Compound; Space group; Theory; Result; experiment
triclinic K2 O14 Pu3 Se2; P-1; r2SCAN shifted to the HSE06 gap; "refractive index (589 nm, 6° from c) 1.92; refractive index at 589 nm in a direction 41° from the b axis 2.00; refractive index n at 22° from [100] (λ = 589 nm) 2.07"; -
RbK2LiH4; Cmcm; r2SCAN shifted to the HSE06 gap; "refractive index n along [100] at λ = 589 nm 1.65; real part of the refractive index for E ∥ b at 589 nm 1.64; index of refraction along c at a wavelength of 589 nm 1.63"; -
trigonal Br6 In1 Pb1 Tl1; P-31c; r2SCAN+rVV10 shifted to the HSE06 gap; "refractive index for 589 nm light polarised normal to the c axis 2.15; index of refraction along c at a wavelength of 589 nm 2.10"; -
orthorhombic Al1 O3 Sb1; P212121; r2SCAN+rVV10 shifted to the HSE06 gap; "refractive index n along [100] at λ = 589 nm 1.89; real part of the refractive index for E ∥ b at 589 nm 1.93; index of refraction along c at a wavelength of 589 nm 1.84"; -
tetragonal Cl8 K1 Li1 Tl2; I-4; r2SCAN+rVV10 shifted to the HSE06 gap; "refractive index for 589 nm light polarised normal to the c axis 1.96; index of refraction along c at a wavelength of 589 nm 1.89"; -
Ag2TcI6; R-3; r2SCAN+rVV10 shifted to the HSE06 gap; "refractive index for 589 nm light polarised normal to the c axis 2.70; index of refraction along c at a wavelength of 589 nm 2.33"; -
orthorhombic Cu1 Li1 O8 Pr4; Cmmm; r2SCAN shifted to the HSE06 gap; "refractive index n along [100] at λ = 589 nm 2.24; real part of the refractive index for E ∥ b at 589 nm 2.12; index of refraction along c at a wavelength of 589 nm 2.25"; -
triclinic I5 Ir1 Te8; P-1; r2SCAN+rVV10 shifted to the HSE06 gap; "principal refractive index at 589 nm (axis close to the bc-plane normal) 4.70; refractive index at 589 nm in a direction 39° from the b axis 4.65; refractive index (589 nm, 27° from c) 5.36"; -
monoclinic Ag2 Br8 Ca1 Ce1; P2/m; r2SCAN+rVV10 shifted to the HSE06 gap; "refractive index (589 nm, 40° from c) 1.33; real part of the refractive index for E ∥ b at 589 nm 2.14; refractive index n at 37° from [100] (λ = 589 nm) 2.60"; -
triclinic Fe3F8·2H2O; P-1; r2SCAN+U shifted to the HSE06 gap; "refractive index (589 nm, 45° from c) 1.47; refractive index n at 37° from [100] (λ = 589 nm) 1.57; refractive index at 589 nm in a direction 49° from the b axis 1.61"; -
orthorhombic Cr1 O4 Pa1; Pbcn; r2SCAN+U shifted to the HSE06 gap; "refractive index n along [100] at λ = 589 nm 2.20; real part of the refractive index for E ∥ b at 589 nm 2.23; index of refraction along c at a wavelength of 589 nm 2.16"; -
monoclinic Ba1 Ce1 Ge1 O5; C2/c; r2SCAN shifted to the HSE06 gap; "refractive index n at 11° from [100] (λ = 589 nm) 1.87; real part of the refractive index for E ∥ b at 589 nm 1.91; refractive index (589 nm, 11° from c) 1.97"; -
monoclinic Ga2Te5 (digallium pentatelluride); C2/m; r2SCAN+rVV10 shifted to the HSE06 gap; "refractive index n at 58° from [100] (λ = 589 nm) 3.24; refractive index (589 nm, 22° from c) 5.21; real part of the refractive index for E ∥ b at 589 nm 6.27"; -
rhombohedral F6 In2 Na1 Sc1; R3m; r2SCAN shifted to the HSE06 gap; "refractive index for 589 nm light polarised normal to the c axis 1.86; index of refraction along c at a wavelength of 589 nm 1.85"; -
monoclinic C9H19BN4O5; Cc; r2SCAN+rVV10 shifted to the HSE06 gap; "principal refractive index at 589 nm (axis close to the bc-plane normal) 1.60; real part of the refractive index for E ∥ b at 589 nm 1.61; refractive index (589 nm, 5° from c) 1.66"; -
trigonal H6 K2 Li1 Rh1; P-3m1; r2SCAN shifted to the HSE06 gap; "refractive index for 589 nm light polarised normal to the c axis 1.78; index of refraction along c at a wavelength of 589 nm 1.86"; -
triclinic C20H30Li2N2O12; P-1; r2SCAN+rVV10 shifted to the HSE06 gap; "refractive index at 589 nm in a direction 45° from the b axis 1.65; refractive index at 589 nm in a direction 47° from the b axis 1.71; refractive index n at 38° from [100] (λ = 589 nm) 1.90"; -
NaBaIF2; P4mm; r2SCAN shifted to the HSE06 gap with spin–orbit coupling; "refractive index for 589 nm light polarised normal to the c axis 1.70; index of refraction along c at a wavelength of 589 nm 1.66"; -
trigonal C2 Cs2 Pd1; P-3m1; r2SCAN shifted to the HSE06 gap; "refractive index for 589 nm light polarised normal to the c axis 2.12; index of refraction along c at a wavelength of 589 nm 3.14"; -
orthorhombic K1 Na1 Se1; Pnma; r2SCAN+rVV10 shifted to the HSE06 gap; "refractive index n along [100] at λ = 589 nm 2.03; real part of the refractive index for E ∥ b at 589 nm 2.03; index of refraction along c at a wavelength of 589 nm 2.05"; -
monoclinic Ni1 O10 P2 Ti2; P21/c; r2SCAN+U shifted to the HSE06 gap; "refractive index n at 12° from [100] (λ = 589 nm) 1.87; real part of the refractive index for E ∥ b at 589 nm 1.89; refractive index (589 nm, 13° from c) 2.08"; -
rhombohedral Np1 S8 Tl3 Tm3; R-3m; r2SCAN+rVV10 shifted to the HSE06 gap; "refractive index for 589 nm light polarised normal to the c axis 2.62; index of refraction along c at a wavelength of 589 nm 2.61"; -
Sc4TiO4Se4; C2/m; r2SCAN shifted to the HSE06 gap; "real part of the refractive index for E ∥ b at 589 nm 2.77; refractive index (589 nm, 17° from c) 2.95; refractive index n at 44° from [100] (λ = 589 nm) 3.29"; -
triclinic Mg1 O10 V4; P-1; r2SCAN+U shifted to the HSE06 gap; "refractive index n at 28° from [100] (λ = 589 nm) 2.16; refractive index at 589 nm in a direction 27° from the b axis 2.20; refractive index (589 nm, 41° from c) 2.45"; -
monoclinic I8 Sr3 Tl2; C2/m; r2SCAN+rVV10 shifted to the HSE06 gap; "n (λ = 589 nm, E nearly ⊥ ab) 1.99; real part of the refractive index for E ∥ b at 589 nm 1.99; refractive index n at 6° from [100] (λ = 589 nm) 2.04"; -
Bi2HfS5; Cmcm; r2SCAN shifted to the HSE06 gap with spin–orbit coupling; "refractive index n along [100] at λ = 589 nm 4.14; real part of the refractive index for E ∥ b at 589 nm 3.61; index of refraction along c at a wavelength of 589 nm 4.25"; -
aragonite-type europium(II) carbonate; -; r2SCAN shifted to the HSE06 gap; "refractive index n along [100] at λ = 589 nm 1.79; real part of the refractive index for E ∥ b at 589 nm 1.90; index of refraction along c at a wavelength of 589 nm 1.91"; -
monoclinic At1 Cl2 Y2; C2/m; r2SCAN+rVV10 shifted to the HSE06 gap; "real part of the refractive index for E ∥ b at 589 nm 1.39; refractive index n at 7° from [100] (λ = 589 nm) 1.99; n (λ = 589 nm, E nearly ⊥ ab) 3.35"; -
monoclinic As8 O18 Zr1; C2/c; r2SCAN shifted to the HSE06 gap; "real part of the refractive index for E ∥ b at 589 nm 1.88; refractive index (589 nm, 30° from c) 1.90; refractive index n at 38° from [100] (λ = 589 nm) 1.93"; -
tetragonal ZrS2 (zirconium disulfide); I4/m; r2SCAN+rVV10 shifted to the HSE06 gap; "refractive index for 589 nm light polarised normal to the c axis 3.15; index of refraction along c at a wavelength of 589 nm 3.47"; ZrS2 (P-3m1): refractive index 3.14 (in the basal plane), refractive index 1.74 (along c)
ilmenite-type lithium niobate; -; r2SCAN shifted to the HSE06 gap; "refractive index for 589 nm light polarised normal to the c axis 2.19; index of refraction along c at a wavelength of 589 nm 1.93"; LiNbO3 (R3c): refractive index 2.297 (single crystal, at 633 nm, in the basal plane, 298 K), refractive index 2.2 (along c, typical value)
monoclinic Mo1 O9 S3; Cc; r2SCAN+U shifted to the HSE06 gap; "refractive index (589 nm, 4° from c) 1.85; real part of the refractive index for E ∥ b at 589 nm 1.86; principal refractive index at 589 nm (axis close to the bc-plane normal) 2.10"; -